DFT results

We ran optB88-vdW on HfTe2 in P-3m1 and found that its unit cell volume is 95.19 Å³ and its number of formula units Z is 1. When CuS in P63mc is calculated with DFT-r2SCAN, the unit cell volume is 68.92 Å³ and the number of formula units Z is 2. We ran r2SCAN+rVV10 on KIn4As3 in P-3m1 and found that its unit cell volume is 235.2 Å³ and its number of atoms in the cell is 8. When SbInSe2Te in R3m is calculated with PET-OMAD-S+D3(BJ) (machine-learned potential), the conventional cell volume (hexagonal axes) is 383.2 Å³ and the number of formula units Z is 3.